Computed values

SrIrCoB$_2$ (I$\bar{4}$m2) was studied in PBEsol, where its unit cell volume equals 147.0 Å³ and its number of formula units Z equals 2.